Simulation summary

Task: estimate the r2SCAN+D3(BJ) result for Sr2Al2Te5 in #164.
Answer: conventional cell volume 314.6 Å³ and number of formula units Z 1

Task: estimate the rVV10 result for PtSSe in #156.
Answer: conventional cell volume 60.99 Å³ and number of formula units Z 1

Task: estimate the PBEsol result for CsCl-type NiZr.
Answer: conventional cell volume (Z = 1) 31.79 Å³

Task: estimate the MACE-MPA-0 (machine-learned potential) result for FeCoB in #57.
Answer: conventional cell volume 105.2 Å³, number of formula units Z 4 and volume per atom 8.770 Å³

Task: estimate the SevenNet-0 (machine-learned potential) result for Rh8CuNi in P4/mmm.
Answer: conventional cell volume (Z = 1) 138.6 Å³

Task: estimate the r2SCAN+rVV10 result for HfPtS2Se2 in #6.
Answer: conventional cell volume (6 atoms) 131.7 Å³ and volume per atom 21.95 Å³

Task: estimate the r²SCAN result for MgCu2-type PuNi2.
Answer: conventional cell volume 356.4 Å³ and number of formula units Z 8

Task: estimate the PET-OMat-S (machine-learned potential) result for BaMnCoP2 in I-4m2.
Answer: conventional cell volume (10 atoms) 184.2 Å³

Task: estimate the r²SCAN result for Zr4AuAsO2 in #187.
Answer: conventional cell volume 130.0 Å³ and number of atoms in the cell 8

Q: What does SevenNet-0 (machine-learned potential) give for TaNbP2 in #156 (remark: doubtful: it relaxed to a cell whose proportions differ from the given one's by over 8%)?
A: The conventional cell volume is 73.76 Å³ and the number of atoms in the cell is 4.

Task: estimate the r²SCAN result for gallium orthoniobate (GaNbO4) in #18.
Answer: conventional cell volume (12 atoms) 128.8 Å³

Task: estimate the r²SCAN result for LaLuNi4Ga2 in P-6m2.
Answer: conventional cell volume (Z = 1) 134.1 Å³ and volume per atom 16.76 Å³

Task: estimate the r²SCAN result for molybdenum monophosphide (MoP) in #63.
Answer: conventional cell volume 112.3 Å³ and number of atoms in the cell 8

Task: estimate the r²SCAN result for Sr2CuRuO6 in C2/m.
Answer: conventional cell volume (Z = 2) 238.0 Å³

Task: estimate the PET-OMAD-S (machine-learned potential) result for PbCdSSe in Pmm2.
Answer: conventional cell volume 102.0 Å³, number of atoms in the cell 4 and volume per atom 25.50 Å³

Task: estimate the PBEsol result for MgCd3Ir4Rh4Al4 in P-43m.
Answer: conventional cell volume (16 atoms) 232.6 Å³

Task: estimate the MACE-MPA-0 (machine-learned potential) result for VFeCoGa in #216.
Answer: conventional cell volume (Z = 4) 189.1 Å³

Q: What does SevenNet-0 (machine-learned potential) give for CoPt7Ge4 in Pm (remark: doubtful: it relaxed to a cell whose proportions differ from the given one's by over 8%)?
A: The conventional cell volume is 187.2 Å³, the number of formula units Z is 1 and the volume per atom is 15.60 Å³.

Task: estimate the PBE result for Mg4Pd in P4/nbm.
Answer: conventional cell volume 218.4 Å³ and number of formula units Z 2

Q: What does PET-MAD-S 1.6 (machine-learned potential) give for HfZrN2 in P-6m2?
A: The conventional cell volume (4 atoms) is 47.08 Å³ and the volume per atom is 11.77 Å³.

Q: What does r²SCAN give for RaFe2P2 in #139?
A: The conventional cell volume (Z = 2) is 202.4 Å³.

Q: What does r²SCAN give for Zr4Al3C5Bi2 in #160?
A: The conventional cell volume (hexagonal axes, 42 atoms) is 668.2 Å³.

Q: What does PBE give for Pr2Co15Al2 in R-3m?
A: The conventional cell volume (hexagonal axes, Z = 3) is 757.5 Å³.

Q: What does PBE give for simple cubic elemental tin?
A: The conventional cell volume (1 atom) is 29.30 Å³ and the volume per atom is 29.30 Å³.